Task: estimate the optB86b-vdW result for 1T-TiSe₂.
Answer: ΔHf -1.15 eV atom⁻¹

Q: What does r²SCAN give for HfPtCuZn [F4̄3m]?
A: The ΔHf is -0.60 eV atom⁻¹.

Q: What does r²SCAN give for Zr₂PtSi₂ [Immm]?
A: The ΔHf is -1.10 eV atom⁻¹.

Task: estimate the r²SCAN result for YTcI [R3̄m].
Answer: ΔHf -0.86 eV atom⁻¹

Task: estimate the r²SCAN result for MgPd₈Te₂ [C2/m].
Answer: ΔHf -0.37 eV atom⁻¹

Task: estimate the r²SCAN result for Mg₂HfFeRh₄ [P4/mmm].
Answer: ΔHf -0.66 eV atom⁻¹

Q: What does MACE-MPA-0 (machine-learned potential) give for MgNi5 [P-62m]?
A: The ΔHf is -0.02 eV atom⁻¹.

Q: What does r2SCAN+U give for Cr₂P₅O₁₆ [P2/c]?
A: The ΔHf is -2.38 eV atom⁻¹.

Q: What does r2SCAN+U give for 2H-CuInO₂?
A: The ΔHf is -1.42 eV atom⁻¹.

Q: What does r²SCAN give for FeRu₃Ir₄ [C2/m]?
A: The ΔHf is -0.01 eV atom⁻¹.

Task: estimate the r²SCAN result for LiCoCr4S8 [F-43m].
Answer: ΔHf -1.01 eV atom⁻¹

Task: estimate the r²SCAN result for SrAgGaF6 [P-31c].
Answer: ΔHf -2.93 eV atom⁻¹

Q: What does r²SCAN give for ScTiTaMoC4 [P63mc]?
A: The ΔHf is -0.72 eV atom⁻¹.

Q: What does GGA-PBEsol give for CsRbAu₂Br₂F₄ [Cm]?
A: The ΔHf is -1.48 eV atom⁻¹.

Q: What does r2SCAN+rVV10 give for PbRuF7 [P-1]?
A: The ΔHf is -2.25 eV atom⁻¹.

Q: What does r²SCAN give for YMg₃Ag₂ [P6₃/mmc]?
A: The ΔHf is -0.20 eV atom⁻¹.

Task: estimate the HSE06+D3 result for CsZnInAs₂ [P4₂/mmc].
Answer: ΔHf -0.46 eV atom⁻¹

Task: estimate the r²SCAN result for Ca3Au2Ga [P4/mmm].
Answer: ΔHf -0.70 eV atom⁻¹

Task: estimate the r2SCAN+U result for SrV10O15 [Cmce].
Answer: ΔHf -2.54 eV atom⁻¹

Task: estimate the r²SCAN result for BaPd₂Ge [Pmmn].
Answer: ΔHf -0.71 eV atom⁻¹

Task: estimate the GGA-PBEsol result for Ti3VCrN5 [R3m].
Answer: ΔHf -1.49 eV atom⁻¹

Q: What does r²SCAN give for Sr₂Ni₅Si₄ [C2/m]?
A: The ΔHf is -0.57 eV atom⁻¹.

Q: What does SOGGA11 give for Cu₂ZrAs₂ [P3̄m1]?
A: The ΔHf is -0.69 eV atom⁻¹.

Q: What does r²SCAN give for TaMnB₂ [Pnma]?
A: The ΔHf is -0.57 eV atom⁻¹.

Q: What does r2SCAN+U give for Ba₄Sr₄PbFe₄Sn₂O₁₆Cl₆ [P4̄m2]?
A: The ΔHf is -2.43 eV atom⁻¹.

Task: estimate the r²SCAN result for LiZn(SO4)F [Pnma].
Answer: ΔHf -1.98 eV atom⁻¹

Task: estimate the r2SCAN+rVV10 result for hcp Xe [P6₃/mmc].
Answer: ΔHf -0.17 eV atom⁻¹

When FeCl2·2H2O (C2/m) is measured, the formation enthalpy is -953.1 kJ/mol for FeCl2(H2O)2, or -1.098 eV/atom (298 K).
Q: What does r2SCAN+U+rVV10 give for rokühnite (FeCl₂·2H₂O)?
A: The ΔHf is -1.16 eV atom⁻¹.

Q: What does r2SCAN+U give for a random alloy of Ni₀.₈₇₅Mg₀.₁₂₅WO₄ [P2/c]?
A: The ΔHf is -2.02 eV atom⁻¹.

Q: What does r2SCAN+D3(BJ)-ATM give for Ba₅SrSO₅ [Cm]?
A: The ΔHf is -2.72 eV atom⁻¹.

When CrN (Fm-3m) is measured, the formation enthalpy is -123.1 kJ/mol, or -0.6379 eV/atom (298 K).
Task: estimate the r²SCAN result for CrN [Pmmn].
Answer: ΔHf -0.58 eV atom⁻¹

Q: What does r²SCAN give for PbSi [F4̄3m]?
A: The ΔHf is 0.41 eV atom⁻¹.